Calculated properties

Calculations on a (11-22)-oriented surface of Zr5Pb3Sn (space group P6_3/mcm) with DFT (r2SCAN) yield a surface energy γ of 1.26 J/m2. Calculations on a (210)-oriented surface of PbPtSnO6 (space group P4_2nm) with r2SCAN+rVV10 (remark: may be polar) yield a surface energy γ of 1.67 J/m2. Calculations on the (10-10) surface of Ti2Co3Ga (space group P-3m1) (ending in TiCo2Ga over Ti2Co2) with DFT (r2SCAN) yield a surface energy γ of 2.65 J/m2. With DFT (r2SCAN), we obtain for a (011)-oriented surface of CdV4O11 (space group Cmcm) a surface energy γ of 0.41 J/m2. With r2SCAN+rVV10, we obtain for the (10-2) surface of NbIrTe4 (space group P2/m) (remark: perhaps lowered by a distortion) a surface energy γ of 0.18 J/m2. With DFT (r2SCAN), we obtain for a (201)-oriented surface of Zr3Si2 (space group P4/mbm) a surface energy γ of 1.96 J/m2. Calculations on a (111)-oriented surface of Cs2KScF6 (space group Fm-3m) with DFT (r2SCAN) yield a surface energy γ of 0.37 J/m2. With DFT (r2SCAN), we obtain for a (13-41)-oriented surface of CaW6O12 (space group R-3) a surface energy γ of 1.44 J/m2. With DFT (r2SCAN), we obtain for a (010)-oriented surface of Y2Rh3Ga9 (space group Cmcm) a surface energy γ of 1.41 J/m2. Calculations on a (113)-oriented surface of Fe5Ni7 (space group P4/mmm) with DFT (r2SCAN) yield a surface energy γ of 2.33 J/m2. With DFT (r2SCAN), we obtain for the (21-1) surface of Bi2UO6 (space group P21/c) a surface energy γ of 0.67 J/m2. Calculations on a (021)-oriented surface of Li3Zn4NbS8 (space group P2) with DFT (r2SCAN) yield a surface energy γ of 0.45 J/m2. Calculations on the (201) surface of NaHfO(AsO4) (space group Pna21) with DFT (r2SCAN) yield a surface energy γ of 0.99 J/m2. Calculations on a (105)-oriented surface of ZrNi2Si2 (space group I4/mmm) (no spin) with DFT (r2SCAN) yield a surface energy γ of 2.09 J/m2. Calculations on a (001)-oriented surface of MnFe5RhPt (space group P4mm) with DFT (r2SCAN) yield a surface energy γ of 1.96 J/m2. Calculations on a (100)-oriented surface of CaMg(O2)2 (space group P2_1/c) with r2SCAN+rVV10 yield a surface energy γ of 0.92 J/m2. Calculations on a (110)-oriented surface of Ta2Nb5 (space group I4/mmm) (6.9 Å film) with MACE-MPA-0 (machine-learned potential) yield a surface energy γ of 2.09 J/m2. With r2SCAN+rVV10, we obtain for the (201) surface of NF3 (space group Fd-3) a surface energy γ of 0.03 J/m2. Calculations on a (010)-oriented surface of La5N4 (space group Immm) with DFT (r2SCAN) yield a surface energy γ of 0.68 J/m2. Calculations on a (010)-oriented surface of Ca2PtAu (space group P2_1/m) (8.8 Å film) with DFT (r2SCAN) yield a surface energy γ of 0.91 J/m2. With HISS, we obtain for a (100)-oriented surface of Ba2ZnAsSb (space group P2_1/m) (14.9 Å film) (remark: doubtful: it includes the strain energy of another functional's geometry) a surface energy γ of 0.30 J/m2. With DFT (r2SCAN), we obtain for a (11-20)-oriented surface of ordered In0.5Al0.5F3 (space group R-3) a surface energy γ of 0.94 J/m2. With r2SCAN+U, we obtain for the (100) surface of PbCrO(BO3) (space group Pnma) (ending in O (out of 3 O) over B, 2 O (out of 3 O) and O) a surface energy γ of 1.26 J/m2. Calculations on a (100)-oriented surface of LiO2 (space group Pbca) with DFT (r2SCAN) (remark: perhaps lowered by a distortion) yield a surface energy γ of 0.13 J/m2. Calculations on a (100)-oriented surface of MgFeGaO4 (space group P4_122) with DFT (r2SCAN) yield a surface energy γ of 1.70 J/m2. With DFT (r2SCAN), we obtain for the (010) surface of Hf3TiO8 (space group P-1) (ending in 2 O over 2 O and 2 Hf) a surface energy γ of 1.48 J/m2. Calculations on a (100)-oriented surface of CuAl3Sb2Te2 (space group P-4m2) with DFT (r2SCAN) (remark: may be polar) yield a surface energy γ of 0.58 J/m2. With DFT (r2SCAN), we obtain for the (210) surface of BaAl4S7 (space group Pmn21) a surface energy γ of 0.62 J/m2. Calculations on the (100) surface of ReGa3 (space group P42/mnm) (6.5 Å film) with SevenNet-l3i5 (machine-learned potential) yield a surface energy γ of 1.39 J/m2. With DFT (r2SCAN), we obtain for the (211) surface of Ru3Si7 (space group Im-3m) a surface energy γ of 1.36 J/m2. With DFT-PBEsol, we obtain for a (112)-oriented surface of α-ThSi2 a surface energy γ of 1.08 J/m2. With r2SCAN+rVV10, we obtain for a (011)-oriented surface of Tl2CdBr2Cl2 (space group Ama2) a surface energy γ of 0.29 J/m2.